First-principles data

PBE+D3(BJ) gives HfF2I2 (Cmmm) a volume of the conventional unit cell of 309.2 Å³ and a number of atoms in the cell of 10.

r2SCAN gives BiAlO₃ (C2/c) a volume of the conventional unit cell (Z = 8) of 440.0 Å³.

LDA gives Rb₄B₄Se₅S₇ (P1) a volume of the conventional unit cell of 457.3 Å³ and a number of formula units Z of 1.

r2SCAN gives CaCu₂Si (P6₃/mmc) a volume of the conventional unit cell of 141.9 Å³ and a number of formula units Z of 2.

PET-OMat-S (machine-learned potential) gives Ta₂Ir₃Co₃ (Pm) a volume of the conventional unit cell of 109.6 Å³ and a number of atoms in the cell of 8.

r2SCAN predicts that Ta₃Si₅C₈ (P3m1) has a volume of the conventional unit cell (16 atoms) of 189.2 Å³.

r²SCAN+D3(BJ) predicts that Mg₂N (R3̄m) has a volume of the conventional unit cell (hexagonal axes) of 135.3 Å³, a number of formula units Z of 3 and a volume per atom of 15.04 Å³.

PBE predicts that SiGe2N4 (P21/m) has a volume of the conventional unit cell of 167.9 Å³, a number of atoms in the cell of 14 and a volume per atom of 11.99 Å³.

HISS gives D03 trimanganese silicide (remark: doubtful) a volume of the conventional unit cell (16 atoms) of 249.4 Å³.

r²SCAN+rVV10 predicts that C₂₈H₂₆N₂O₄Ti (C2) has a volume of the conventional unit cell (122 atoms) of 1133 Å³.

r2SCAN gives Hf₃Mg₂ (R3̄m) a volume of the conventional unit cell (hexagonal axes, Z = 3) of 322.5 Å³.

PBE+D3(BJ) gives W₂SeTe₃ (P3m1) a volume of the conventional unit cell of 138.5 Å³ and a number of formula units Z of 1.

r2SCAN predicts that La₂Cu₅Ga₃ (Ibam) has a volume of the conventional unit cell of 720.8 Å³, a number of atoms in the cell of 40 and a volume per atom of 18.02 Å³.

r2SCAN gives HgAl₄As₄Se (R3m) a volume of the conventional unit cell (hexagonal axes, 30 atoms) of 717.9 Å³.

PBEsol predicts that Ba₂ZnTeO₆ (Fm3̄m) has a volume of the conventional unit cell (Z = 4) of 539.9 Å³.

PBE predicts that ZrTi₃N₂ (Amm2) has a volume of the conventional unit cell (12 atoms) of 160.5 Å³.